Simulation summary

With r2SCAN+rVV10, we obtain for CdTl2GeTe4 in I-42m a DOS effective mass of electrons mde of 0.61 m0, an electron effective mass in the lightest direction of 0.23 m0, a heaviest principal electron mass of 0.24 m0, a splitting between the lowest and next conduction bands at the conduction band minimum of 1.86 eV, a DOS effective mass md* for holes of 0.58 m0 and a minimum eigenvalue of the hole effective-mass tensor of 0.33 m0.
With r²SCAN, we obtain for strontium zinc tungstate in I4/m a DOS effective mass of electrons mde of 3.92 m0, an electron effective mass in the lightest direction of 1.41 m0, a heaviest principal electron mass of 2.65 m0, a splitting between the lowest and next conduction bands at the conduction band minimum of 0.66 eV, a DOS effective mass md* for holes of 6.05 m0 and a minimum eigenvalue of the hole effective-mass tensor of 0.90 m0.
Calculations on AcLaO2Te in Cmcm with r²SCAN yield a DOS effective mass of electrons mde of 0.72 m0, an electron effective mass in the lightest direction of 0.46 m0, a heaviest principal electron mass of 2.41 m0, a splitting between the lowest and next conduction bands at the conduction band minimum of 0.20 eV, a DOS effective mass md* for holes of 3.67 m0 and a minimum eigenvalue of the hole effective-mass tensor of 0.44 m0.
Calculations on KMnAs in P4/nmm with r2SCAN+rVV10 yield a DOS effective mass of electrons mde of 3.53 m0, an electron effective mass in the lightest direction of 1.30 m0, a heaviest principal electron mass of 1.44 m0, a splitting between the lowest and next conduction bands at the conduction band minimum of 0.28 eV, a DOS effective mass md* for holes of 2.83 m0 and a minimum eigenvalue of the hole effective-mass tensor of 0.49 m0.
Calculations on CdSb2S4 in C2/m with r2SCAN+D4 yield a DOS effective mass of electrons mde of 0.60 m0, a smallest vertical gap to the next band up among states near the conduction band edge of 0.80 eV, an electron effective mass in the lightest direction of 0.23 m0, a heaviest principal electron mass of 1.76 m0, a splitting between the lowest and next conduction bands at the conduction band minimum of 1.22 eV and a DOS effective mass md* for holes of 3.44 m0.
Calculations on thortveitite-type cadmium pyroarsenate with r²SCAN yield a DOS effective mass of electrons mde of 0.31 m0, an electron effective mass in the lightest direction of 0.30 m0, a heaviest principal electron mass of 0.32 m0, a splitting between the lowest and next conduction bands at the conduction band minimum of 4.50 eV, a DOS effective mass md* for holes of 2.78 m0 and a minimum eigenvalue of the hole effective-mass tensor of 1.05 m0.
With r²SCAN, we obtain for Lu3Ag2AuO6 in C2/m a DOS effective mass of electrons mde of 0.69 m0, an electron effective mass in the lightest direction of 0.35 m0, a heaviest principal electron mass of 1.06 m0, a splitting between the lowest and next conduction bands at the conduction band minimum of 2.19 eV, a DOS effective mass md* for holes of 3.18 m0 and a minimum eigenvalue of the hole effective-mass tensor of 0.73 m0.
Calculations on the sodium iron silver arsenide Na2FeAgAs2 in P-4m2 with r²SCAN yield a DOS effective mass of electrons mde of 9.54 m0, an electron effective mass in the lightest direction of 1.88 m0, a heaviest principal electron mass of 8.07 m0, a splitting between the lowest and next conduction bands at the conduction band minimum of 0.35 eV, a DOS effective mass md* for holes of 1.32 m0 and a minimum eigenvalue of the hole effective-mass tensor of 0.25 m0.
With r2SCAN+rVV10, we obtain for manganese(II) iodide in P-3m1 a DOS effective mass of electrons mde of 4.57 m0, an electron effective mass in the lightest direction of 1.72 m0, a heaviest principal electron mass of 18.87 m0, a splitting between the lowest and next conduction bands at the conduction band minimum of 0.04 eV, a DOS effective mass md* for holes of 5.14 m0 and a minimum eigenvalue of the hole effective-mass tensor of 1.61 m0.
Calculations on LiZn2BO4 in Pc with r²SCAN yield a DOS effective mass of electrons mde of 0.42 m0, an electron effective mass in the lightest direction of 0.39 m0, a heaviest principal electron mass of 0.44 m0, a splitting between the lowest and next conduction bands at the conduction band minimum of 2.77 eV, a DOS effective mass md* for holes of 3.86 m0 and a minimum eigenvalue of the hole effective-mass tensor of 1.55 m0.
Calculations on the sodium calcium iodide NaCaI3 in R3c with r2SCAN+rVV10 yield a DOS effective mass of electrons mde of 2.07 m0, an electron effective mass in the lightest direction of 0.74 m0, a heaviest principal electron mass of 1.47 m0, a splitting between the lowest and next conduction bands at the conduction band minimum of 0.27 eV, a DOS effective mass md* for holes of 1.98 m0 and a minimum eigenvalue of the hole effective-mass tensor of 1.12 m0.
With r2SCAN+rVV10, we obtain for CuSe2Br in P21/c a DOS effective mass of electrons mde of 1.29 m0, an electron effective mass in the lightest direction of 0.70 m0, a heaviest principal electron mass of 3.72 m0, a splitting between the lowest and next conduction bands at the conduction band minimum of 0.50 eV, a DOS effective mass md* for holes of 3.14 m0 and a minimum eigenvalue of the hole effective-mass tensor of 0.91 m0.
Calculations on silver aluminum sulfide in R3m with r2SCAN+rVV10 yield a DOS effective mass of electrons mde of 0.62 m0, an electron effective mass in the lightest direction of 0.24 m0, a heaviest principal electron mass of 0.40 m0, a splitting between the lowest and next conduction bands at the conduction band minimum of 3.18 eV, a DOS effective mass md* for holes of 3.26 m0 and a minimum eigenvalue of the hole effective-mass tensor of 0.59 m0.
Calculations on Sn3(BO3)2 in R-3c with r2SCAN+rVV10 yield a DOS effective mass of electrons mde of 7.01 m0, an electron effective mass in the lightest direction of 1.63 m0, a heaviest principal electron mass of 2.65 m0, a splitting between the lowest and next conduction bands at the conduction band minimum of 0.00 eV, a DOS effective mass md* for holes of 5.15 m0 and a minimum eigenvalue of the hole effective-mass tensor of 2.70 m0.
Calculations on mercury(I) oxide in C2/c with r²SCAN yield a DOS effective mass of electrons mde of 0.40 m0, an electron effective mass in the lightest direction of 0.18 m0, a heaviest principal electron mass of 0.68 m0, a splitting between the lowest and next conduction bands at the conduction band minimum of 2.22 eV, a DOS effective mass md* for holes of 1.73 m0 and a minimum eigenvalue of the hole effective-mass tensor of 0.36 m0.
Calculations on CaAgAsO4 in Cmcm with r²SCAN yield a DOS effective mass of electrons mde of 0.39 m0, an electron effective mass in the lightest direction of 0.30 m0, a heaviest principal electron mass of 0.49 m0, a splitting between the lowest and next conduction bands at the conduction band minimum of 2.92 eV, a DOS effective mass md* for holes of 4.12 m0 and a minimum eigenvalue of the hole effective-mass tensor of 0.99 m0.
With r²SCAN, we obtain for K2NiF4-type calcium orthogermanate a DOS effective mass of electrons mde of 0.46 m0, an electron effective mass in the lightest direction of 0.40 m0, a heaviest principal electron mass of 0.63 m0, a splitting between the lowest and next conduction bands at the conduction band minimum of 1.50 eV, a DOS effective mass md* for holes of 3.01 m0 and a minimum eigenvalue of the hole effective-mass tensor of 0.80 m0.
With r2SCAN+rVV10, we obtain for AlGeSe in R-3m a DOS effective mass of electrons mde of 1.74 m0, an electron effective mass in the lightest direction of 0.49 m0, a heaviest principal electron mass of 0.77 m0, a splitting between the lowest and next conduction bands at the conduction band minimum of 0.31 eV, a DOS effective mass md* for holes of 1.61 m0 and a minimum eigenvalue of the hole effective-mass tensor of 0.27 m0.
With r2SCAN+D4, we obtain for Bi3SI7 in P3m1 a DOS effective mass of electrons mde of 1.08 m0, a smallest vertical gap to the next band up among states near the conduction band edge of 0.42 eV, an electron effective mass in the lightest direction of 0.33 m0, a heaviest principal electron mass of 46.43 m0, a splitting between the lowest and next conduction bands at the conduction band minimum of 0.62 eV and a DOS effective mass md* for holes of 8.10 m0.
With r²SCAN, we obtain for SrMn2Sb2 in P-3m1 a DOS effective mass of electrons mde of 2.13 m0, an electron effective mass in the lightest direction of 0.67 m0, a heaviest principal electron mass of 1.21 m0, a splitting between the lowest and next conduction bands at the conduction band minimum of 0.90 eV, a DOS effective mass md* for holes of 0.84 m0 and a minimum eigenvalue of the hole effective-mass tensor of 0.32 m0.
Calculations on the manganese zinc arsenide Mn2ZnAs2 in C2/m with r2SCAN+rVV10 yield a DOS effective mass of electrons mde of 1.11 m0, an electron effective mass in the lightest direction of 0.21 m0, a heaviest principal electron mass of 2.22 m0, a splitting between the lowest and next conduction bands at the conduction band minimum of 0.99 eV, a DOS effective mass md* for holes of 3.62 m0 and a minimum eigenvalue of the hole effective-mass tensor of 0.47 m0.
Calculations on the barium zinc phosphide BaZn2P2 in P-3m1 with r²SCAN yield a DOS effective mass of electrons mde of 2.07 m0, an electron effective mass in the lightest direction of 0.34 m0, a heaviest principal electron mass of 1.50 m0, a splitting between the lowest and next conduction bands at the conduction band minimum of 1.21 eV, a DOS effective mass md* for holes of 0.80 m0 and a minimum eigenvalue of the hole effective-mass tensor of 0.33 m0.
With r2SCAN+rVV10, we obtain for YNiSb in F-43m a DOS effective mass of electrons mde of 2.75 m0, an electron effective mass in the lightest direction of 0.68 m0, a heaviest principal electron mass of 0.68 m0, a splitting between the lowest and next conduction bands at the conduction band minimum of 2.41 eV, a DOS effective mass md* for holes of 1.01 m0 and a minimum eigenvalue of the hole effective-mass tensor of 0.32 m0.
Calculations on Na3Ge3AsP2 in R3m with r²SCAN yield a DOS effective mass of electrons mde of 0.955 m0, an electron effective mass in the lightest direction of 0.237 m0, a heaviest principal electron mass of 0.447 m0, a splitting between the lowest and next conduction bands at the conduction band minimum of 0.74 eV, a DOS effective mass md* for holes of 3.536 m0 and a minimum eigenvalue of the hole effective-mass tensor of 0.18 m0.